r2SCAN+rVV10 gives tetragonal CeCoIn5 (space group #123) (remark: in its own antiferromagnetic order) a magnetic moment of 0.00 μB per atom.
DFT (PBEsol) predicts that tetragonal CoPd2Ti (111) (space group #123) has a work function of 4.95 eV.
hybrid DFT (HSE06) predicts that tetragonal BaMnO5Sr2 (space group #140) has a calculated band gap of 2.71 eV.
hybrid DFT (HSE06) gives NaV5Br12 (space group P1) a sizes of the largest moments within atomic spheres (V) of 2.59 μB.
r2SCAN+rVV10 predicts that monoclinic Au2CuRbS2 (space group #12) has an elastic constant (C11) of 49.0 GPa, an elastic constant (C12) of 16.2 GPa, an elastic constant (C13) of 17.3 GPa, an elastic constant (C22) of 36.8 GPa, an elastic constant (C23) of 15.1 GPa and an elastic constant (C33) of 19.6 GPa.
r2SCAN+rVV10 gives the (130) surface of Rb2PtSe2 (space group Immm) a surface energy of 0.52 J/m².
r2SCAN+rVV10 gives tetragonal Bi3I3O4Sr (space group #107) a volume of 23.4 Å³ per atom.
hybrid DFT (HSE06) predicts that Br_Se in 2H-Se2W (space group #194) has a transition level above valence band (+1/0) of 1.28 eV and a transition level below conduction band (+1/0) of 0.24 eV.
r2SCAN+rVV10 predicts that orthorhombic BaTe3Zr (space group #62) has a bulk modulus of 38 GPa.
DFT (r2SCAN) predicts that tetragonal HfN2Sr (space group #122) has a distance to the next valence band of 0.00 eV.
hybrid DFT (HSE06) predicts that monoclinic HoO2TeY (space group #11) (remark: 4f levels left out) has a calculated band gap of 2.63 eV.
optB88-vdW gives rhombohedral Al2In3N4Sb (space group #160) a density of states within about 0.2 eV of the Fermi level of 0.134 states/eV per atom.
DFT (PBEsol) gives trigonal KSScSe (space group #156) a calculated band gap of 1.68 eV.
r2SCAN+rVV10 gives monoclinic C11H11N3O3 (space group #4) a hole mass (along b) of 9.6 m_e.
DFT (PBEsol) gives LiCuHPS4 (space group P1) a density of 2.780 g/cm³, a mean distance to the nearest neighbour of 1.941 Å, a lattice constant a of 4.917 Å, a lattice constant b of 5.115 Å, a lattice constant c of 6.483 Å and a mean distance from Cu to its 4 nearest neighbours of 2.281 Å.
r2SCAN+U predicts that monoclinic CuF3H (space group #14) has a magnetic moment of 0.00 μB per atom.
hybrid DFT (HSE06) predicts that hexagonal LuTe (space group #187) has a density of states within about 0.2 eV of the Fermi level of 0.849 states/eV per atom and a mean Fermi velocity of 4.476 10⁵ m/s.
DFT (r2SCAN) gives triclinic ordered Hf0.25Zr0.75O2 (112) (space group #2) (terminated by 2 O over 2 O and 2 O, from the bulk band edges) a surface electron affinity of 2.91 eV.
DFT (r2SCAN) gives tetragonal Co5FeGa4 (space group #123) a shear modulus of 96.2 GPa, a Young's modulus of 246 GPa, a Poisson ratio of 0.28, a density of 8.98 g/cm³, a hydrostatic bulk modulus of 186 GPa and a universal anisotropy index of 0.68.
DFT (r2SCAN) predicts that monoclinic CoIn2La6 (space group #12) has a unscreened plasma energy of free electrons of 2.41 eV, a least unscreened plasma energy over polarisations of 2.30 eV, a lowest plasmon of 10.75 eV, a plasmonic quality −ε1/ε2 at 633 nm of 0.13, a sunlight absorbed by an opaque piece of 42 % and a daylight through a 10 nm film of 25 %.
DFT (r2SCAN) predicts that tetragonal FeGeLa (space group #129) has a field gradient Vzz (Ge) of 1.75 ×10²¹ V/m², a field gradient's asymmetry (Ge) of 0.07, a quadrupole coupling size (Ge) of 8.28 MHz and a highest NQR line (Ge) of 1.38 MHz.
hybrid DFT (HSE06) gives tetragonal LaPtRhSb2 (space group #129) a sizes of the largest moments within atomic spheres (Rh) of 0.54 μB.
DFT (r2SCAN) predicts that cubic Np3Se4 (space group #220) has an interband ε2 (3 eV) of 4.0 and an interband ε2 (5 eV) of 11.
PBEsol with spin–orbit coupling gives cubic SbSnV6 (space group #200) an electron phonon coupling lambda of 0.62, a three lowest branches share of lambda of 33 %, a superconducting temperature of 3.2 K, a superconducting temperature anisotropic of 4.5 K, a superconducting temperature by McMillan's formula of 3.7 K and a superconducting temperature by Allen and Dynes formula of 3.8 K.
DFT (r2SCAN) gives monoclinic Ag5F (space group #8) a permittivity at 633 nm (ε1) of -7.4 and a permittivity at 633 nm (ε2) of 5.7.
DFT (r2SCAN) predicts that triclinic GaInS3SeZn (space group #1) has a static dielectric constant of 9.1.
N12 gives monoclinic AgS2Y (100) (space group #10) (t_film = 6.5 Å) a calculated band gap of 2.12 eV.
hybrid DFT (HSE06) gives Cs2Au2SeS (space group Amm2) a calculated least direct gap of 2.93 eV, a calculated band gap with spin-orbit coupling of 2.54 eV and a calculated least direct gap with spin-orbit coupling of 2.80 eV.
HSE06 with spin–orbit coupling gives p-type carriers in rhombohedral Ag3LaSe3 (space group #148) a Seebeck coefficient at 900 K (doping 1e+18 per cm³) of 672 μV/K, a Seebeck coefficient at 900 K (doping 1e+19 per cm³) of 475 μV/K, a Seebeck coefficient at 900 K (doping 1e+20 per cm³) of 291 μV/K and a Seebeck coefficient at 900 K (doping 1e+21 per cm³) of 132 μV/K.
DFT (r2SCAN) predicts that monoclinic BaO4Te (space group #14) has a distance to the next valence band of 0.00 eV.
DFT (PBEsol) predicts that tetragonal As4CdGa2Si (space group #121) (remark: without LO-TO splitting) has a highest zone-center phonon of 384 cm⁻¹.
r2SCAN+rVV10 with dielectric-dependent hybrid r2SCAN band edges gives CuInS2(110) (I-42d) on a ZnSe(110) (F-43m) substrate (remark: this method missed its lab check) a conduction offset (film less substrate) of -0.88 eV.